First-principles data

Hf2ZrAlN [Cmcm] by r2SCAN meta-GGA => ε_1 at 633 nm 6.2, imaginary dielectric function ε_2(633 nm) 18
AlCoNiZr [F-43m] by r2SCAN meta-GGA => free-carrier plasma frequency 3.26 eV, Fermi velocity v_F (rms) 5.70 ×10⁵ m/s, product of electrical resistivity ρ and carrier mean free path λ 27.4 ×10⁻¹⁶ Ω m², spin polarization of the current 100 %
NbO contact to In2AsP(110) by r2SCAN with HSE06 band edges (remark: this method failed its lab check) => n-type Schottky barrier -0.57 eV, p-type Schottky barrier 1.32 eV
Nb7Zn6 [R-3m], (01-18)-oriented surface by r2SCAN meta-GGA => work function Φ 4.2 eV